Calculated properties

## Rb4Sc3O6 (P-62m)
r2SCAN+rVV10 results
cell volume: 580.1 Å³
number of formula units Z: 2
volume per atom: 22.31 Å³

## ScCu2 (I4/mmm)
DFT (PBEsol) results
unit cell volume: 87.49 Å³
number of formula units Z: 2

## Ca2Pt3O8 (R-3m)
HSE06 hybrid DFT results
cell volume V (hexagonal axes): 510.5 Å³
number of atoms in the cell: 39

## Ba2ZnAl5 (Cmcm)
r2SCAN meta-GGA results
conventional cell volume: 801.9 Å³
number of formula units Z: 4